Simulation summary

At the PET-OMat-S (machine-learned potential) level, γ′-Fe$_4$C shows a unit cell volume of 53.22 Å³ and a number of formula units Z of 1.

At the DFT-r2SCAN level, HfPdGe [Cmc21] shows a unit-cell volume (12 atoms) of 209.3 Å³.

According to DFT-r2SCAN, tetragonal La$_2$Pd$_5$Sn$_2$ [P4/mmm] has a unit cell volume (Z = 1) of 191.3 Å³ and a volume per atom of 21.26 Å³.

According to MACE-MPA-0 (machine-learned potential), tetragonal barium metatitanate has a volume of the conventional unit cell (5 atoms) of 67.18 Å³.

According to DFT-r2SCAN, hexagonal Y$_{27}$GeB$_{53}$ [P$\bar{6}$m2] has a cell volume V (Z = 1) of 994.7 Å³ and a volume per atom of 12.28 Å³.

According to SevenNet-l3i5 (machine-learned potential), tetragonal LaCu$_2$Ge$_2$ [I4/mmm] has a cell volume V (Z = 2) of 183.8 Å³.

At the DFT-r2SCAN level, triclinic disodium disulfide [P$\bar{1}$] shows a cell volume of 96.36 Å³, a number of atoms in the cell of 4 and a volume per atom of 24.09 Å³.

At the rev-vdW-DF2 level, SnWO5 [Pmma] shows a unit cell volume of 207.8 Å³ and a number of formula units Z of 2.